DFT results

Cs2WI6 (Fm-3m) by DFT-PBEsol (remark: without LO-TO splitting) => highest Γ-point phonon frequency 164 cm-1
La2Cu2Sn (Immm) by PET-OMat-S (machine-learned potential) (remark: without LO-TO splitting) => highest Γ-point phonon frequency 170 cm-1